First-principles data

DFT (r2SCAN) run on MgAg3 (space group P63/mmc) finished: ⟨q_Bader⟩(Mg) = 1.58 e, ⟨q_Bader⟩(Ag) = -0.53 e
DFT (r2SCAN) run on monoclinic GaVO₄ (gallium vanadate) (space group C2/m), one gallium and one vanadium atom with their lattice sites swapped, charge: 0 finished: formation energy of a pair of neighbouring anti-site defects = 1.42 eV
rev-vdW-DF2 run on TaPd2 (space group Immm), (100) surface, 7.1 Å film finished: N(E) within ~0.2 eV of E_F = 0.813 states/eV per atom
r2SCAN+rVV10 run on Ta₁₇.₄Zr₁₃.₁O₆₉.₆ glass (remark: a learned potential made the glass) finished: harmonic phonon specific heat at 100 K = 0.142 kJ/(kg K), harmonic phonon specific heat at 150 K = 0.213 kJ/(kg K), harmonic phonon specific heat at 200 K = 0.268 kJ/(kg K), harmonic phonon specific heat at 250 K = 0.310 kJ/(kg K), harmonic phonon specific heat at room temperature = 0.341 kJ/(kg K), harmonic phonon specific heat at 400 K = 0.381 kJ/(kg K)
DFT (r2SCAN) run on trigonal Sr₂AuIn₆ (space group P-3m1) finished: volume-specific absorption cross-section σ_abs/V of a small sphere in H₂O (400–700 nm) = 17 μm²/μm³, volume-specific absorption cross-section σ_abs/V of a small sphere in H₂O (700–1350 nm) = 3.6 μm²/μm³
hybrid DFT (HSE06) run on Al₃NO₃ glass, C_N center, mean over sites (remark: this method failed its lab check in oxides; a learned potential made the glass) finished: double donor level (+2/+1) above E_v = 1.18 eV, double donor level (+2/+1) below E_c = 3.39 eV, donor level (+1/0) above E_v = 1.80 eV, donor level (+1/0) below E_c = 2.77 eV, acceptor level (0/-1) above E_v = 2.14 eV, acceptor level (0/-1) below E_c = 2.43 eV
DFT (r2SCAN) run on tetragonal Ba₂CaMoO₆ (space group I4/m) finished: calculated density = 5.70 g/cm3, atomisation energy per atom = 5.83 eV atom⁻¹
DFT (r2SCAN) run on monoclinic SrZnB₂O₅ (space group C2) (remark: signs depend on the cell's orientation) finished: ionic contribution to the Pockels coefficient r41 = 0.77 pm/V, ionic contribution to the Pockels coefficient r52 = 0.71 pm/V, ionic contribution to the Pockels coefficient r12 = -0.51 pm/V, ionic contribution to the Pockels coefficient r32 = -0.55 pm/V, ionic contribution to the Pockels coefficient r63 = 0.37 pm/V, ionic contribution to the Pockels coefficient r61 = -0.18 pm/V
r2SCAN+rVV10 run on orthorhombic BaAg₂SnTe₄ (space group I222) finished: volume-specific absorption cross-section σ_abs/V of a small sphere in H₂O (400–700 nm) = 7.8 μm²/μm³, volume-specific absorption cross-section σ_abs/V of a small sphere in H₂O (700–1350 nm) = 1.1 μm²/μm³
DFT (r2SCAN) run on rhombohedral LaYGa₂O₆ (space group R3) finished: mean atomic volume = 12 A^3/atom
EAM (force field) run on orthorhombic TiWMoCo (space group Imm2) finished: mean atomic volume = 15 A^3/atom
DFT (PBEsol) run on RuCu2 (space group Cmcm) finished: electron-phonon resistivity at 300 K = 23 μΩ cm
DFT (r2SCAN) run on rhombohedral Sc₄MgZnGa₂ (space group R-3m) finished: bulk modulus B = 76 GPa
r2SCAN+rVV10 run on MnRuSb6 (space group C2/m) finished: Mn-3d N(E_F) per eV per Mn atom = 0.066, Ru-4d N(E_F) per eV per Ru atom = 0.037, Sb-5s N(E_F) per eV per Sb atom = 0.004, Sb-5p N(E_F) per eV per Sb atom = 0.022
r2SCAN+rVV10 run on orthorhombic TlAuUS₃ (space group Cmcm) finished: density-of-states mass of conduction electrons = 4.6 mₑ, conduction band effective density of states N_c at room temperature = 2.5e+20 per cm³, energy distance to the next-lowest conduction band with the same spin orientation = 0.01 eV, hole effective mass m_p* = 6.0 mₑ, DOS effective mass m*_DOS (holes) = 6.0 mₑ, effective DOS N_v (T = 300 K) = 3.7e+20 per cm³
DFT (r2SCAN) run on orthorhombic La₂NiIr₂ (space group Immm) finished: ⟨q_Bader⟩(La) = 1.41 e, ⟨q_Bader⟩(Ni) = -0.23 e, ⟨q_Bader⟩(Ir) = -1.29 e
DFT (r2SCAN) run on MgTa5Ru6 (space group Immm) finished: DOS at the Fermi level (SOC included) = 0.80 per eV per atom, cohesive energy with SOC = 6.76 eV atom⁻¹
DFT (r2SCAN) run on orthorhombic TaNb (space group Cmmm) finished: DOS(E_F) = 1.34 per eV per atom
r2SCAN + SOC run on zircon-type scandium vanadate, free holes finished: S at carrier concentration 1e+18 cm⁻³ and T = 600 K = 771 uV/K, S at carrier concentration 1e+19 cm⁻³ and T = 600 K = 573 uV/K, S at carrier concentration 1e+20 cm⁻³ and T = 600 K = 376 uV/K, S at carrier concentration 1e+21 cm⁻³ and T = 600 K = 191 uV/K
DFT (r2SCAN) run on tetragonal V₂CrRu (space group P4/mmm) finished: mean imaginary part of the interband dielectric function from 800 to 2500 nm = 30
revTPSS run on C14 ScMn₂ (space group P6₃/mmc) finished: spin moment at the Mn site = 1.73 μB
DFT (r2SCAN) run on Pd4Cu7Ag (space group P-1) finished: Pd-4d N(E_F) per eV per Pd atom = 0.27, Cu-3d N(E_F) per eV per Cu atom = 0.11, Ag-4d N(E_F) per eV per Ag atom = 0.059
DFT (r2SCAN) run on CaRh3ZnSi (space group P-6m2) (remark: metallic, and in good metals electrons carry most of the heat) finished: Pugh ratio (K/G) = 2.74, longitudinal speed of sound = 5.39 km s⁻¹, sound velocity v_T (shear mode) = 2.67 km s⁻¹, Debye sound velocity v_D = 3.00 km s⁻¹, Θ_D = 350 K, minimum lattice thermal conductivity = 0.92 W/m-K
r2SCAN with HSE06 band edges run on orthorhombic BaY₂O₄ (barium yttrium oxide) (space group Pnma), Oᵢ center (remark: further charges may be stable) finished: ZPL for capture of a valence-band hole (initial charge state -1) = 2.62 eV, lattice relaxation energy for hole capture by the -1 charge state = 1.97 eV, mean phonon energy E_ph for capture of a hole by the -1 charge state = 33 meV, lower bound to the Huang-Rhys S factor for hole capture at a centre in charge state -1 = 59.4, classical energy barrier for hole capture by multiphonon emission at charge -1 = 0.05 eV
DFT (r2SCAN) run on hexagonal Zr₂Fe₃Ni (space group P6₃/mmc) finished: Zr-4d N(E_F) per eV per Zr atom = 0.47, Fe-3d N(E_F) per eV per Fe atom = 0.56, Ni-3d N(E_F) per eV per Ni atom = 0.63
r2SCAN+U run on monoclinic CuMn₃O₄ (space group C2/m) finished: shear modulus = 28 GPa, Young modulus = 78 GPa
DFT (r2SCAN) run on monoclinic CaCuCrS₃ (space group P2₁/m) finished: average spin moment m_s per Cr site including the moments it induces = 3 μB
hybrid DFT (HSE06) run on monoclinic HfO2 (space group P21/c), Si on Hf's site next to Si on Hf's site finished: total magnetic moment in charge state +1 = 1 μB, total magnetic moment in charge state 0 = 0 μB, total magnetic moment in charge state -2 = 0 μB
DFT (r2SCAN) run on Hf3Ta3N (space group Fd-3m) finished: unscreened free-electron (Drude) plasma energy = 2.08 eV, lowest volume plasmon energy E_p = 20.74 eV, fraction of incident sunlight absorbed by an opaque specimen = 40 %, visible light transmittance of a 10 nm film = 23 %, mean imaginary part of the interband dielectric function from 800 to 2500 nm = 53
r2SCAN+rVV10 run on SiHTe (space group C2/m) finished: mean atomic volume = 27 A^3/atom
r2SCAN + SOC run on MgCoNiSn (space group F-43m) finished: m_L(Co) with spins along the a direction = 0.056 μB, m_L(Ni) with spins along the a direction = 0.013 μB
DFT (r2SCAN) run on elpasolite Cs2NaLaF6 (space group Fm-3m) finished: ΔE(VB1–VB2) = 0.00 eV